When Zn3V2O8 [Cmce] is calculated with r2SCAN, Reuss's bound at 300 K, the Reuss bulk modulus at 300 K by r2SCAN is 123.3 GPa. When it is measured, the bulk modulus is 120 GPa (kagome staircase, orthorhombic, XRD under pressure).
When orthorhombic Ta₃BC₂ [Cmcm, No. 63] is calculated with r2SCAN, Reuss's bound at 300 K, the Reuss bulk modulus at 300 K by r2SCAN is 306.7 GPa.